{"compound": "Cu3Au-type Pt3Ti", "method": "LDA", "remark": "doubtful", "density of states within about 0.2 eV of the Fermi level [states/eV per atom]": 0.511, "mean Fermi velocity [10⁵ m/s]": 2.367}
{"compound": "Zr3TiO8", "space_group": "Fmm2", "method": "r2SCAN+rVV10", "calculated band gap [eV]": 3.84}
{"compound": "VS", "space_group": "Cmcm, orthorhombic", "method": "r2SCAN shifted to the HSE06 gap", "refractive index at 589 nm (along a)": 3.22, "refractive index at 589 nm (along b)": 3.18, "refractive index at 589 nm (along c)": 3.50}
{"compound": "PdRhP", "space_group": "Pnma, orthorhombic", "system": "(302)-oriented surface", "method": "r2SCAN", "surface energy [J/m2]": 1.51}